First-principles data

Task: estimate the VASP (PBE) result for B in Si(001) (strain −1%, Δμ_As = −0.1 eV).
Answer: surface free energy 0.399 J m-2, clearing potential Δμ_clear -0.885 eV, avg. surface stress 1.69 N/m, phase-boundary distance 0.78 eV and E_segr 0.584 eV

Q: What does HSE give for orthorhombic SnCs2As2 (Ibam, #72)?
A: The calculated E_gap is 1.58 eV.

Q: What does r²SCAN give for orthorhombic Hg2Li10S7 (Fmm2, #42)?
A: The ρ_calc is 3.39 g/cm³, the formation energy ΔEcp relative to the most competing phases is 54 meV per atom and the E_coh is 3.16 eV atom⁻¹.

Task: estimate the GGA-PBEsol result for cubic AgMo3 (Pm-3m, #221).
Answer: wavenumber of the lowest-lying optical phonon at the Brillouin zone centre (negative if imaginary) 158.7 1/cm, total EPC strength λ 0.499 and mean free path of electrons at 300 K 6.909 nm

Task: estimate the r²SCAN result for Ba2AgWO6 (I4/mmm).
Answer: E_f -2.35 eV atom⁻¹

Q: What does r²SCAN give for tetragonal Au5Cu2Mg (P4/mmm, #123)?
A: The incompressibility is 139 GPa.

Q: What does GGA-PBEsol give for hexagonal Al2Ac2I (P63/mmc, #194)?
A: The phonon-limited resistivity along the most conductive direction at 300 K is 22.69 μΩ-cm, the resistivity anisotropy ρ_max/ρ_min is 7.76, the ρph(77 K) from Ziman's resistivity formula is 6.29 μΩ-cm, the temperature coefficient of the phonon-limited resistivity at 300 K is 0.352 % per K, the Drude transport lifetime τtr at T = 300 K is 19.1 fs and the plasma frequency (PBEsol) is 2.83 eV.

Task: estimate the r²SCAN result for Heusler InAu2Y (Fm-3m, #225).
Answer: net spin moment 0.00 μB/atom